First-principles data

KYZn4P4 in P-3m1 by r²SCAN+rVV10 => conventional cell volume 200.3 Å³, number of formula units Z 1, volume per atom 20.03 Å³
BaPbSe2 in P4/mmm by PBEsol => conventional cell volume (4 atoms) 127.6 Å³
CeZr6Sn16TcO48 in P-31m by r2SCAN => conventional cell volume 883.4 Å³, number of atoms in the cell 72
YZnGa in Imm2 by N12 => conventional cell volume 233.8 Å³, number of atoms in the cell 12
SrCdCl4 in I41/a by r2SCAN => conventional cell volume (Z = 4) 654.0 Å³
ZnAl2O4 spinel in Fd-3m by LDA => conventional cell volume 516.9 Å³, number of atoms in the cell 56
GeSb2SeTe3 in R3m by LDA => conventional cell volume (hexagonal axes, Z = 3) 600.7 Å³
2H-WS2 by vdW-DF2 => conventional cell volume (6 atoms) 121.0 Å³
SrZn2InGe in I4mm by r2SCAN => conventional cell volume 220.7 Å³, number of atoms in the cell 10
Sc4NbC4I in R-3m by r2SCAN => conventional cell volume (hexagonal axes, Z = 3) 440.4 Å³
RbPdF6 in R-3m by LDA => conventional cell volume (hexagonal axes, 24 atoms) 324.7 Å³
Nb2Mo3Al in R-3m by r2SCAN => conventional cell volume (hexagonal axes, Z = 3) 300.3 Å³
In2Ga3AlN6 in P3m1 by GFN1-xTB (tight binding) => conventional cell volume (12 atoms) 170.2 Å³
InAlSn2O6 in R3 by MACE-MPA-0 (machine-learned potential) => conventional cell volume (hexagonal axes) 382.7 Å³, number of formula units Z 3
CrFeGe in I4/mmm by r2SCAN => conventional cell volume 171.8 Å³, number of atoms in the cell 12, volume per atom 14.32 Å³
Fe3Pt5CoNi in Pm by PBEsol => conventional cell volume (10 atoms) 132.2 Å³
La2FeCoCGe2 in Cm by PET-OMat-S (machine-learned potential) => conventional cell volume (Z = 2) 257.8 Å³, volume per atom 18.41 Å³
Sr2CdPd4Sb3 in P-4m2 by PBEsol => conventional cell volume (10 atoms) 225.0 Å³, volume per atom 22.50 Å³
ordered Cd0.75Zn0.25S in Cm by PBEsol => conventional cell volume 370.8 Å³, number of atoms in the cell 16
NdPaO4 in I41/amd by r2SCAN => conventional cell volume 327.6 Å³, number of formula units Z 4, volume per atom 13.65 Å³
zinc-blende BePo by r²SCAN+rVV10 => conventional cell volume 200.4 Å³, number of formula units Z 4
AuAg in Pm-3m by BEEF-vdW => conventional cell volume 37.56 Å³, number of atoms in the cell 2
Pb2MnTcO6 in P63mc by r²SCAN+rVV10 => conventional cell volume (Z = 2) 255.2 Å³, volume per atom 12.76 Å³
B-type Gd2O3 by r2SCAN => conventional cell volume 434.1 Å³, number of formula units Z 6